{"formula": "intermetallic YNi₂Ga₂", "sg": "I4/mmm", "xc": "DFT-r2SCAN", "resistivity times mean free path along worst axis [×10⁻¹⁶ Ω m²]": 12.9}
{"formula": "LaRh₃GeB", "sg": "Cmcm", "xc": "DFT-r2SCAN", "resistivity times mean free path along worst axis [×10⁻¹⁶ Ω m²]": 44.7}
{"formula": "intermetallic BaPt₂Al₅", "sg": "Immm", "xc": "DFT-r2SCAN", "resistivity times mean free path along worst axis [×10⁻¹⁶ Ω m²]": 26.3}
{"formula": "lanthanum magnesium gallium selenide La₂MgGaSe₅", "sg": "Cmc2₁", "xc": "r2SCAN+rVV10", "resistivity times mean free path along worst axis [×10⁻¹⁶ Ω m²]": 362}
{"formula": "intermetallic ScTi₂Ir₉", "sg": "P4/mmm", "xc": "DFT-r2SCAN", "resistivity times mean free path along worst axis [×10⁻¹⁶ Ω m²]": 10.4}
{"formula": "intermetallic Hf₃Sn", "sg": "I4/mmm", "xc": "DFT-r2SCAN", "resistivity times mean free path along worst axis [×10⁻¹⁶ Ω m²]": 18.3}
{"formula": "Pd3AuSb8", "sg": "R-3", "xc": "DFT-r2SCAN", "resistivity times mean free path along worst axis [×10⁻¹⁶ Ω m²]": 29.1}
{"formula": "LaHfPd2", "sg": "R-3m", "xc": "DFT-r2SCAN", "resistivity times mean free path along worst axis [×10⁻¹⁶ Ω m²]": 23.1}
{"formula": "intermetallic SrZnGa₂Al", "sg": "I4̄m2", "xc": "DFT-r2SCAN", "resistivity times mean free path along worst axis [×10⁻¹⁶ Ω m²]": 36.3}
{"formula": "ordered Sr₀.₅Ca₀.₅Zn₅", "sg": "Pmmm", "xc": "DFT-r2SCAN", "resistivity times mean free path along worst axis [×10⁻¹⁶ Ω m²]": 15.2}
{"formula": "intermetallic Ti₅RuZn₄", "sg": "P4/mmm", "xc": "DFT-r2SCAN", "resistivity times mean free path along worst axis [×10⁻¹⁶ Ω m²]": 52.1}
{"formula": "intermetallic ScCo₂Al", "sg": "Pmma", "xc": "DFT-r2SCAN", "resistivity times mean free path along worst axis [×10⁻¹⁶ Ω m²]": 28.2, "spin polarisation of current [%]": 38}